DFT results

Within r²SCAN+rVV10, H1 N2 Re1 [P3m1, No. 156] is found to have an enthalpy of formation of -0.3 eV/atom.
Within r²SCAN+rVV10, Cl2 F1 U1 [Cmcm, No. 63] is found to have an enthalpy of formation of -2.8 eV/atom.
Within DFT (r2SCAN), La1 Pd1 [Cmcm, No. 63] is found to have an enthalpy of formation of -0.8 eV/atom. When it is measured, the formation enthalpy is -150 kJ/mol (298 K, high temperature calorimetry).
Cu2 La2 Sr1 [P4/mbm, No. 127] was studied in DFT (r2SCAN), where its enthalpy of formation equals 0.0 eV/atom.
Ca1 Mn2 O4 Sb1 [C2/c, No. 15] was studied in r²SCAN+U, where its enthalpy of formation equals -1.9 eV/atom.
ScZrRh2 [P4/mmm] was studied in MACE-MPA-0 (machine-learned potential), where its enthalpy of formation equals -0.9 eV/atom.
Within r²SCAN+D4, Bi7 Te5 [P-3m1, No. 164] is found to have an enthalpy of formation of -0.2 eV/atom.
Ga3AsSb2 [F222] was studied in hybrid DFT (HSE06), where its enthalpy of formation equals 0.0 eV/atom.